{"formula": "AlAs0.875P0.125/Ge on ZnSe0.9375Te0.0625(110)", "xc": "HSE06+SOC", "hole barrier from the first layer into the second [eV]": -1.30, "computed first layer's gap [eV]": 1.97, "computed second layer's gap [eV]": 0.641}
{"formula": "amorphous Ti54Bi46 oxide", "xc": "r2SCAN+rVV10", "remark": "a learned potential made the glass", "mean Born charge (Bi) [e]": 4.41, "mean Born charge (O) [e]": -2.71, "mean Born charge (Ti) [e]": 5.09}
{"formula": "Na2ZnTiO4", "sg": "I-4", "xc": "DFT (r2SCAN)", "r2SCAN gap without the coupling [eV]": 4.03}
{"formula": "MnPdP", "sg": "P4/nmm", "case": "(100) facet, 7.3 Å film", "xc": "HSE12s", "work function [eV]": 4.28}
{"formula": "Ag2CdSnTe4", "sg": "I-42m", "case": "electron transport", "xc": "r2SCAN+SOC", "remark": "The undoped crystal's own electrons and holes change the coefficient by 10 μV/K or more up to 10¹⁸ per cm³ at 300 K, up to 10¹⁹ at 600 K and up to 10¹⁹ at 900 K, and the second set's often at heavier doping and lower temperature too. Those values hang on the gap, and on giving electrons and holes the same relaxation time. r2SCAN usually makes a gap too narrow. HSE06 gives these bands a gap of 0.38 eV", "Seebeck coefficient at 900 K (doping 1e+18 per cm³) [μV/K]": -73, "Seebeck coefficient at 900 K (doping 1e+19 per cm³) [μV/K]": -116, "Seebeck coefficient at 900 K (doping 1e+20 per cm³) [μV/K]": -151}
{"formula": "ordered Ge0.25Si0.75", "sg": "P-4m2", "case": "-0.75% biaxial strain in the (001) plane", "xc": "DFT (PBEsol)", "remark": "doubtful: two programs disagree under PBEsol", "mean lattice thermal conductivity at 300 K [W/(m K)]": 73.02, "lattice thermal conductivity along the c axis at 300 K [W/(m K)]": 67.73, "mean lattice thermal conductivity at 300 K with a single isotope of each element [W/(m K)]": 80.47, "measured": "Ge0.25Si0.75 (alloy, amorphous): thermal conductivity = 0.76 W/(m K) (film, differential 3-omega), thermal conductivity = 0.76 W/(m K) (298 K, cross-plane, sputtered film)"}
{"formula": "trigonal La2O3(0001) deposited on tetragonal Ba2HfS4(001)", "xc": "r2SCAN+rVV10 with HSE06 band edges", "valence offset (film less substrate) [eV]": -1.11, "conduction offset (film less substrate) [eV]": 2.54}
{"formula": "CaSbAs", "sg": "Cmcm", "xc": "r2SCAN+rVV10", "field gradient Vzz (Ca) [×10²¹ V/m²]": -0.34, "field gradient's asymmetry (Ca)": 0.57, "quadrupole coupling size (Ca) [MHz]": 0.331, "highest NQR line (Ca) [MHz]": 0.068, "field gradient Vzz (Sb) [×10²¹ V/m²]": -37.9, "field gradient's asymmetry (Sb)": 0.01}
{"formula": "GaSiSb", "sg": "P-3m1", "xc": "DFT (r2SCAN)", "lowest optical phonon at the zone centre (negative if imaginary) [cm⁻¹]": 45.08}
{"formula": "DyPd2Sn", "sg": "Fm-3m", "xc": "DFT (r2SCAN)", "interband ε2 (3 eV)": 7.7, "interband ε2 (5 eV)": 11}
{"formula": "MnCo4", "sg": "I4/mmm", "xc": "DFT (r2SCAN)", "bulk modulus [GPa]": 179}
{"formula": "ZnIn6Ga3", "sg": "P21/c", "xc": "DFT (r2SCAN)", "states at the Fermi level [per eV per atom]": 0.36}
{"formula": "BaAu2", "sg": "P6/mmm", "xc": "r2SCAN+SOC", "remark": "The undoped crystal's own electrons and holes change the coefficient by 10 μV/K or more up to 10²¹ per cm³ at 300 K, up to 10²¹ at 600 K and up to 10²¹ at 900 K, and the second set's often at heavier doping and lower temperature too. Those values, of which some even have their sign reversed, hang on the overlap, and on giving electrons and holes the same relaxation time. r2SCAN can close a real gap. HSE06 gives these bands no gap", "undoped conductivity over relaxation time (300 K) [×10¹⁸ per Ω m s]": 350, "undoped conductivity over relaxation time (600 K) [×10¹⁸ per Ω m s]": 340, "undoped conductivity over relaxation time (900 K) [×10¹⁸ per Ω m s]": 340}
{"formula": "Au4Sn3", "sg": "I-43d", "xc": "PBEsol+D3(BJ)", "density of states within about 0.4 eV of the Fermi level [states/eV per atom]": 0.364}
{"formula": "m-zirconium oxide", "case": "Bi atom occupying a Zr lattice site (BiZr)", "xc": "the study of a defect in HSE06 (with r2SCAN's lattice and size correction)", "defect's donor level by HSE06, below the conduction-band bottom [eV]": 3.36, "defect's acceptor level by HSE06, above the valence-band top [eV]": 1.90, "defect's deepest level by HSE06, from the nearer band edge [eV]": 1.90}
{"formula": "CsTa(AsO4)2", "sg": "C2/m", "xc": "DFT (r2SCAN)", "energy above hull [meV/atom]": 0.0, "cohesive energy [eV/atom]": 5.11, "density [g/cm³]": 4.56, "formation energy with spin-orbit coupling [eV/atom]": -2.011}
{"formula": "Cs2Mo3O9(SeO3)", "sg": "P63", "case": "at 600 K", "xc": "DFT (r2SCAN)", "lattice thermal conductivity (a) [W/(m K)]": 1.0, "lattice thermal conductivity (b) [W/(m K)]": 1.0, "lattice thermal conductivity (c) [W/(m K)]": 0.48}
{"formula": "PbCdUO6", "sg": "P312", "xc": "DFT (r2SCAN)", "volume [Å³/atom]": 13.8}
{"formula": "Sb4O4(SO4)(OH)2", "sg": "Pca21", "xc": "hybrid DFT (HSE06)", "computed least direct gap [eV]": 4.65, "computed band gap with spin-orbit coupling [eV]": 4.61, "computed least direct gap with spin-orbit coupling [eV]": 4.61}
{"formula": "PbMgF6", "sg": "R-3", "xc": "DFT (r2SCAN)", "highest polar longitudinal frequency [cm-1]": 607}
{"formula": "Ir3Ga2Al", "sg": "P4/mmm", "case": "In atom occupying a Ga lattice site (InGa), 1 in 8", "xc": "hybrid DFT (HSE06)", "remark": "doubtful: the average over energy may be far from the value at the Fermi level itself, and can even change the other way", "density of states within about 0.4 eV of the Fermi level [states/eV per atom]": 0.195}
{"formula": "non-crystalline Zn–Si–W–Sn–O (12.3 at.% Zn, 10.5 at.% Si, 7 at.% W, 5.3 at.% Sn and 64.9 at.% O)", "xc": "DFT (r2SCAN)", "remark": "a learned potential made the glass", "static dielectric constant": 8.90}
{"formula": "graphite (carbon)", "sg": "P63/mmc", "xc": "r2SCAN+rVV10", "reflectance (450 nm) [%]": 24, "reflectance (550 nm) [%]": 24, "reflectance (633 nm) [%]": 25, "reflectance (650 nm) [%]": 25}
{"formula": "non-crystalline Si4N2O5", "case": "N antisite on the O site (NO)", "xc": "hybrid DFT (HSE06)", "remark": "this method failed its lab check in oxides; a learned potential made the glass; HSE06 spreads holes too much in silica; often metastable", "standard deviation over sites of the transition level above valence band (+1/0) [eV]": 0.84}
{"formula": "HfSiAs", "sg": "Pnma", "case": "(101) facet", "xc": "BEEF-vdW, on RPBE's structures", "adsorption energy of H by BEEF-vdW [eV]": -0.55}
{"formula": "Rb8I4Br3Cl", "sg": "R-3m", "xc": "hybrid DFT (HSE06)", "computed band gap with spin-orbit coupling [eV]": 4.54}
{"formula": "tetragonal AlInAs2(112) [zincblende (110)] deposited on tetragonal Ba2ZrS4(001)", "xc": "r2SCAN+rVV10 with HSE06 band edges", "valence offset (film less substrate) [eV]": 0.92, "conduction offset (film less substrate) [eV]": 0.95}
{"formula": "LaVO4", "sg": "P21/c", "xc": "r2SCAN0", "computed least direct gap [eV]": 6.50}
{"formula": "K3IrF7", "sg": "Cm", "xc": "hybrid DFT (HSE06)", "sizes of the largest moments within atomic spheres (Ir) [μB]": 0.54}
{"formula": "Th2CN", "sg": "P4/mmm", "xc": "DFT (r2SCAN)", "magnetic moment [μB/atom]": 0.00}
{"formula": "silver aluminum oxide", "sg": "P63/mmc", "case": "O-site vacancy (VO)", "xc": "r2SCAN with HSE06 band edges", "remark": "further charges may be stable", "transition level above valence band (+2/+1) [eV]": 1.22, "transition level below conduction band (+2/+1) [eV]": 1.63, "transition level above valence band (+1/0) [eV]": 1.68, "transition level below conduction band (+1/0) [eV]": 1.16}
{"formula": "zinc-blende magnesium selenide", "sg": "F-43m", "case": "(110) facet", "xc": "r2SCAN+rVV10", "surface ionization energy [eV]": 6.47}